C$_{10}$H$_{18}$Br$_{2}$N$_{4}$S$_{2}$Sn (P$\bar{1}$, #2), +2.4% [010] uniaxial strain, lateral dimensions fixed by r2SCAN+D3(BJ) (remark: doubtful: the cells may differ in a second way, such as a distortion that only some of them made, so their differences needn't come from the stated change) => shortest Br nearest-neighbour distance 2.334 Å, largest Br–ligand distance in the first coordination shell 2.334 Å